Simulation summary

At the r²SCAN level, a (010)-oriented surface of Cu8Sr16O23 (P-1) (O (out of SrO) termination above Cu, Sr (out of SrO), O (out of SrO), O, Sr, O, Sr (out of SrO) and Cu) shows a m_loc of the uppermost Cu sites of 0.35 Bohr magnetons. According to r²SCAN, ZrAgGa (P-62m) has an interband ε2 at 0.5 eV of 46, an interband ε2 at 0.75 eV of 35, an interband ε2 at 1 eV of 31, an interband ε2 at 1.25 eV of 30, an interband ε2 at 1.5 eV of 28 and an interband ε2 at 2 eV of 23. According to r²SCAN, Nd3Si2S8Br (C2/c) has an average atomic basin volume of neodymium from Bader analysis of 19.1 Å3, an average atomic basin volume of silicon from Bader analysis of 5.2 Å3, an average atomic basin volume of sulfur from Bader analysis of 27.9 Å3 and an average atomic basin volume of bromine from Bader analysis of 37.5 Å3. According to HSE06 + spin-orbit coupling, the Ge/Si0.1875Ge0.8125 heterojunction (substrate: Ge(001)) has a conduction band offset of Si0.1875Ge0.8125 with respect to Ge of -0.009 eV, a valence band offset of Ge with respect to Si0.1875Ge0.8125 of 0.117 eV, a computed bandgap of Ge of 0.716 eV and a computed bandgap of Si0.1875Ge0.8125 of 0.824 eV.